Calculated properties

Compound	Symmetry	Method	Result
CaYCr$_2$O$_8$	F222	r2SCAN+U	effective hole mass along the crystallographic c axis 3.8 mₑ; a-axis hole mass m$_h$,a 6.8 mₑ; hole effective mass along the b axis 28 mₑ
NdAgP4O12	P21/c	r2SCAN	effective hole mass along the crystallographic c axis 33 mₑ
AcFeIO$_6$	P312	r2SCAN	m* of holes parallel to the (001) plane 5.2 mₑ
Y4AlSbS9	Aea2	r2SCAN	hole effective mass along the b axis 3.1 mₑ; a-axis hole mass m$_h$,a 3.5 mₑ; effective hole mass along the crystallographic c axis 12 mₑ
YCoW$_2$O$_8$	P2	r2SCAN+U	m$_h$* at 4° from [101] 18 mₑ; hole effective mass along the b axis 20 mₑ
Na2Rh2US6	C2/m	r2SCAN	hole effective mass along the b axis 9.2 mₑ; hole band mass in a direction inclined at 4° to [100] 20 mₑ
SrZnCr(PO$_4$)$_2$	P-1	r2SCAN+U	a-axis hole mass m$_h$,a 4.6 mₑ
C$_{18}$H$_{18}$Bi$_2$Br$_6$S$_4$	P-1	r2SCAN+rVV10	m$_h$* at 10° from [1−1−1] 1.2 mₑ; hole mass 21° off the bc-plane normal 14 mₑ
silver chromium diselenide	R3m	r2SCAN	m* of holes parallel to the (001) plane 0.91 mₑ; effective hole mass along the crystallographic c axis 1.2 mₑ
lithium dihydrogen phosphite	Pna2$_1$	r2SCAN	hole effective mass along the b axis 7.6 mₑ; effective hole mass along the crystallographic c axis 8.0 mₑ
ThOBr	R-3m	r2SCAN+rVV10	m* of holes parallel to the (001) plane 1.9 mₑ; effective hole mass along the crystallographic c axis 11 mₑ
Na3TbTm2Te6	C2/m	r2SCAN+rVV10	hole effective mass along the b axis 0.36 mₑ; a-axis hole mass m$_h$,a 0.36 mₑ; m$_h$* (⊥ ab plane) 2.5 mₑ
LiBiO$_2$	Ibam	r2SCAN+rVV10	effective hole mass along the crystallographic c axis 0.49 mₑ; a-axis hole mass m$_h$,a 1.4 mₑ; hole effective mass along the b axis 31 mₑ
Li2LaCeSe4	P2/m	r2SCAN+rVV10	hole effective mass along the b axis 22 mₑ
Rb2ScPuTe4	P2/m	r2SCAN+rVV10	hole band mass in a direction inclined at 2° to [100] 0.31 mₑ; hole effective mass along the b axis 1.1 mₑ; hole effective mass at 2° from the c* axis 6.1 mₑ
C$_{14}$H$_{12}$O$_2$	P-1	r2SCAN+rVV10	hole mass 21° off the bc-plane normal 4.1 mₑ; m$_h$* at 5° from [110] 10 mₑ; m$_h$* (⊥ ab plane) 45 mₑ
MnGaIrO$_6$	C2/c	r2SCAN+U	m$_h$* at 24° from [10−1] 0.88 mₑ; hole effective mass along the b axis 2.3 mₑ; m$_h$* at 4° from [101] 3.0 mₑ
KTlMnF$_6$	P-31c	r2SCAN+U	m* of holes parallel to the (001) plane 30 mₑ
Ag$_3$CuF$_6$	P2$_1$/c	r2SCAN	hole effective mass at 5° from the c* axis 11 mₑ; hole effective mass along the b axis 13 mₑ; hole band mass in a direction inclined at 5° to [100] 19 mₑ
Na2CaHgF6	R3	r2SCAN	m* of holes parallel to the (001) plane 16 mₑ; effective hole mass along the crystallographic c axis 8.6 mₑ
NaTlS$_2$	R-3m	r2SCAN	m* of holes parallel to the (001) plane 1.2 mₑ; effective hole mass along the crystallographic c axis 4.6 mₑ
AgFeCl$_3$	C2/m	r2SCAN+U+rVV10	hole effective mass along the b axis 7.0 mₑ; hole effective mass at 26° from the c* axis 48 mₑ
osmium tetracarbonyl dichloride	C2/c	r2SCAN+rVV10	hole effective mass along the b axis 11 mₑ; hole band mass in a direction inclined at 19° to [100] 25 mₑ; hole effective mass at 19° from the c* axis 32 mₑ
γ-ammonium bromide	-	r2SCAN+rVV10	m* of holes parallel to the (001) plane 3.6 mₑ; effective hole mass along the crystallographic c axis 0.99 mₑ